DFT results

crystal & space group & system & functional & (+2/+1) level relative to the valence band maximum [eV] & (+2/+1) level's depth below the conduction band minimum [eV] & (+1/0) level relative to the valence band maximum [eV] & (+1/0) level's depth below the conduction band minimum [eV] & (0/−2) level relative to the valence band maximum [eV] & (0/−2) level's depth below the conduction band minimum [eV] \\
\hline
ilmenite-type ZnTiO3 & R-3 & interstitial O & DFT-HSE06 & 0.89 & 3.99 & 1.09 & 3.79 & 2.81 & 2.07 \\